DFT results

We ran HSE on In2O3 in P63/mmc and found that its unit cell volume is 133.5 Å³ and its number of atoms in the cell is 10.

We ran r²SCAN on AgS$_2$Sc in No. 113 and found that its unit cell volume (8 atoms) is 155.0 Å³ and its volume per atom is 19.37 Å³.

We ran GGA-PBEsol on Hf2Ti2C3N in R-3m and found that its unit cell volume (hexagonal axes) is 262.5 Å³ and its number of formula units Z is 3.

When RhSc$_2$Zn in No. 123 is calculated with r²SCAN, the unit cell volume (Z = 1) is 70.55 Å³.